First-principles data

## RbLaSe2(10-14) on top of tin(IV) fluoride (001)
r2SCAN+rVV10 results
W_sep: 0.38 J/m2
shortest interatomic distance across the interface: 2.62 Å
interface dipole: -2.10 eV

## Cu3Au(111)/La-terminated lanthanum oxyorthosilicate (010) interface
r2SCAN+rVV10 results
remark: this method failed a lab check: a work of adhesion's change between two substrates
W_sep: 0.830 J/m2
adhesion work (no more than twice the surface energy of the metal): 0.829 J/m2
contact angle (CA): 119 °

## Fm-3m ScS(100) on Fm-3m Co(100)
r2SCAN+rVV10 results
W_sep: 2.01 J/m2
shortest interatomic distance across the interface: 2.20 Å
CPD: -1.75 eV

## lithium telluride (110) on top of magnesium germanide (110), fit 3
r2SCAN+rVV10 results
W_sep: 1.26 J/m2
shortest interatomic distance across the interface: 2.66 Å
interface dipole: -0.561 eV

## potassium bromide (100) on top of calcium chromate (110), fit 3
r2SCAN+rVV10 results
W_sep: 0.294 J/m2
shortest interatomic distance across the interface: 2.57 Å
interface dipole: -0.619 eV

## sodium fluoride (100) on top of platinum(II) sulfide (001), fit 2
r2SCAN+rVV10 results
W_sep: 0.202 J/m2
shortest interatomic distance across the interface: 2.88 Å
interface dipole: -0.0118 eV

## P4mm PbTiO3(210) on P63/mmc LiO(10-10)
r2SCAN+rVV10 results
W_sep: 0.90 J/m2
shortest interatomic distance across the interface: 1.82 Å
interface dipole: 2.31 eV

## zinc metavanadate (10-1) on top of calcium fluoride (110)
r2SCAN+rVV10 results
W_sep: 0.625 J/m2
shortest interatomic distance across the interface: 1.91 Å
interface dipole: 1.78 eV

## hafnium disilicide (010) on top of magnesium oxide (100), fit 2
r2SCAN+rVV10 results
remark: this method failed a lab check: work of separation
W_sep: 0.924 J/m2

## MgPd(110) on top of MgAu(111), fit 3
r2SCAN+rVV10 results
W_sep: 2.11 J/m2
shortest interatomic distance across the interface: 2.60 Å
CPD: -0.281 eV

## magnesium(10-10) on top of BaMg2As2(10-11)
r2SCAN+rVV10 results
remark: this method failed a lab check: work of separation
W_sep: 0.692 J/m2

## lead iodide (0001) [4H polytype] on top of magnesium heptaboride (001)
r2SCAN+rVV10 results
W_sep: 0.410 J/m2
shortest interatomic distance across the interface: 2.32 Å
interface dipole: -0.146 eV

## P63mc AlN(11-20) on F-43m GaP(110)
r2SCAN+rVV10 results
W_sep: 1.18 J/m2
shortest interatomic distance across the interface: 1.82 Å
interface dipole: -1.00 eV

## aluminum antimonide (111)B on top of tungsten diselenide (0001)
r2SCAN+rVV10 results
W_sep: 0.357 J/m2
shortest interatomic distance across the interface: 2.53 Å
interface dipole: 0.522 eV

## silver(100) on top of LaZn5(10-10)
r2SCAN+rVV10 results
W_sep: 2.08 J/m2
shortest interatomic distance across the interface: 2.45 Å
CPD: 0.177 eV

## copper(100) on top of FeNi3(100), fit 2
r2SCAN+rVV10 results
W_sep: 4.81 J/m2
shortest interatomic distance across the interface: 2.50 Å
CPD: -0.184 eV

## iron(110)/dimolybdenum carbide (110) interface
r2SCAN+rVV10 results
W_sep: 4.02 J/m2
adhesion work (no more than twice the surface energy of the metal): 4.02 J/m2
contact angle (CA): 65 °
equilibrium interface separation deq: 1.56 Å

## FeAl6(111) on top of tantalum borate (110)
r2SCAN+rVV10 results
remark: this method failed a lab check: work of separation
W_sep: 1.29 J/m2

## lead(100) on top of antimony trisulfide (100)
r2SCAN+rVV10 results
remark: this method failed a lab check: work of separation
W_sep: 0.380 J/m2

## gallium arsenide (111)B on top of MgO2H2(0001)
r2SCAN+rVV10 results
W_sep: 0.670 J/m2
shortest interatomic distance across the interface: 2.00 Å
interface dipole: 3.69 eV

## sodium chloride (100) on top of antimony selenide (100)
r2SCAN+rVV10 results
W_sep: 0.202 J/m2
shortest interatomic distance across the interface: 2.96 Å
interface dipole: -0.148 eV

## Pbca HfO2(011) on Fm-3m ZrO2(110)
r2SCAN+rVV10 results
W_sep: 2.15 J/m2
shortest interatomic distance across the interface: 1.97 Å
interface dipole: 0.701 eV

## titanium disilicide (001) (Cmcm) on top of SrTa4O11(11-22)
r2SCAN+rVV10 results
remark: this method failed a lab check: work of separation
W_sep: 1.23 J/m2

## potassium triselenide (110) on top of Rb2Se3(110)
r2SCAN+rVV10 results
W_sep: 0.550 J/m2
shortest interatomic distance across the interface: 3.28 Å
interface dipole: 0.235 eV